{"compound": "Hf3GeO8", "space_group": "P-43m", "method": "r²SCAN", "highest phonon frequency [cm-1]": 784, "highest longitudinal phonon frequency at gamma [cm-1]": 771, "mean phonon frequency [cm-1]": 390, "Debye temperature of the mean phonon frequency [K]": 749, "widest phonon gap [cm-1]": 37, "zero point energy [meV/atom]": 72.6}
{"compound": "HfYGe4", "space_group": "Amm2", "method": "r²SCAN", "states at the Fermi level per eV per atom of its element (Y 4d)": 0.38, "states at the Fermi level per eV per atom of its element (Hf 5d)": 0.34, "states at the Fermi level per eV per atom of its element (Ge 4s)": 0.015, "states at the Fermi level per eV per atom of its element (Ge 4p)": 0.17}
{"compound": "Th4GeAsS2", "space_group": "P2/m", "method": "r2SCAN+rVV10", "mean interband ε2 from 800 to 2500 nm": 26}
{"compound": "GeSe2O6", "space_group": "P21/c", "system": "(001) slab, terminated by O over Se, from the bulk band edges", "method": "HSE06", "surface electron affinity [eV]": 2.25}